DFT results

[r²SCAN] LiInGa (Pnma): unit-cell volume = 243.8 Å³, number of formula units Z = 4
[r2SCAN+rVV10] ordered GaSb₀.₇₅As₀.₂₅ (No. 121): unit-cell volume (16 atoms) = 429.6 Å³
[r²SCAN] Ba3YPd2O9 (P-3m1): unit-cell volume = 210.8 Å³, number of atoms in the cell = 15, volume per atom = 14.05 Å³
[r2SCAN+rVV10] KAcPo2 (R-3m): unit-cell volume (hexagonal axes, 12 atoms) = 517.6 Å³